Computed values

Calculations on Au2PSr8 [P-1, triclinic] with r2SCAN yield a shortest Au–Au bond length of 2.98 Å, a Sr–P nearest-neighbor distance of 2.98 Å and a Sr–Au nearest-neighbor distance of 3.13 Å.